Computed values

DFT (r2SCAN) predicts that Ti3VCrMnC (space group F-43m, cubic) has a unit cell volume of 1536 Å³ and a number of atoms in the cell of 112.
r2SCAN+D3(BJ) gives TiSnS2Te2 (space group P3m1, trigonal) a volume of the conventional unit cell (6 atoms) of 151.7 Å³.
r2SCAN+rVV10 predicts that AgHgCdAlS4 (space group I-4, tetragonal) has a unit cell volume of 369.1 Å³ and a number of formula units Z of 2.
DFT (r2SCAN) gives ScF3 (space group P63/mmc) a unit cell volume (8 atoms) of 79.01 Å³ and a volume per atom of 9.876 Å³.
DFT (PBEsol) gives V4AgS8 (space group I-4m2) a cell volume V of 438.6 Å³, a number of atoms in the cell of 26 and a volume per atom of 16.87 Å³.
DFT (r2SCAN) predicts that quaternary Heusler CrFeCoAl has a unit cell volume of 189.1 Å³ and a number of atoms in the cell of 16.
PET-OMAD-S (machine-learned potential) predicts that YScAlN3 (space group P3m1, trigonal) has a unit cell volume of 67.23 Å³ and a number of formula units Z of 1.
r2SCAN+U+rVV10 predicts that Bi2NiO5 (space group P21/c) has a cell volume of 410.9 Å³ and a number of atoms in the cell of 32.